trigonal ordered Ba0.5Ca0.5InSn (P-3m1) / r²SCAN / magnitude of CQ(Ca) 0.703 MHz / highest-frequency Ca NQR line 0.151 MHz / electric field gradient Vzz at In 3.41 ×10²¹ V/m² / EFG asymmetry (In) 0.00 / magnitude of CQ(In) 63.6 MHz / highest-frequency In NQR line 10.6 MHz
monoclinic Ca1 Ge1 Ni1 (P2_1/c) / r²SCAN / magnitude of CQ(Ni) 6.48 MHz / highest-frequency Ni NQR line 3.43 MHz / electric field gradient Vzz at Ge -10.1 ×10²¹ V/m² / EFG asymmetry (Ge) 0.99 / magnitude of CQ(Ge) 47.9 MHz / highest-frequency Ge NQR line 7.30 MHz
monoclinic Al1 Au6 Zn2 (C2/m) / r²SCAN / magnitude of CQ(Al) 4.44 MHz / highest-frequency Al NQR line 1.28 MHz
cubic Al6 Am4 O12 Te1 (I-43m) / r²SCAN / magnitude of CQ(O) 1.48 MHz / highest-frequency O NQR line 0.437 MHz / electric field gradient Vzz at Te 0.00 ×10²¹ V/m²